DFT results

Compound  Space group  Functional  Remark  Result
AuI  P42/ncm  r2SCAN+D3  -  magnetic moment 0.00 μB per formula unit
Ca16YCu31O64  #2  r2SCAN+U  -  magnetic moment 0.00 μB per formula unit
YNbB4  #65  DFT-PBE  -  total spin moment 0.00 μB/formula unit
Mn3Co4Ge  #229  DFT-r2SCAN  -  magnetic moment 13.03 μB per formula unit
Zn2MnSbO6  P1  r2SCAN+U  -  total spin moment 0.00 μB per formula unit
RbLiPbO3  P21/m  r2SCAN+rVV10  -  M_tot 0.00 μB per formula unit
Ti3RuGa2Ge3  #38  DFT-r2SCAN  -  net magnetic moment 1.08 μB/formula unit
GeSb2S7  P1  r2SCAN+rVV10  -  total spin moment per formula unit 0.00 μB
TaOsAlGe  #129  DFT-r2SCAN  -  magnetic moment per formula unit 0.00 μB
Ni2Cu7Be8Sn  #129  DFT-r2SCAN  the magnetic order is undecided  magnetic moment 0.00 μB per formula unit
Pb2FeNbO6  #25  DFT-PBEsol  another spin order may be lower  net magnetic moment 5.0 μB/formula unit
α-MgCl2  R-3m  vdW-DF-cx  -  magnetic moment 0.00 μB/formula unit
RbInO2  I-42d  r2SCAN+rVV10  -  magnetic moment 0.00 μB per formula unit
Ca2CoAsO6  C2/m  DFT-r2SCAN  -  net moment 0.00 μB/formula unit
AuIn32As7P24  Cmm2  r2SCAN+rVV10  -  magnetic moment 0.00 μB/formula unit
Mn2SbPb  #187  DFT-PBEsol  other calculations of this phase find no net moment  total spin moment 6.46 μB per formula unit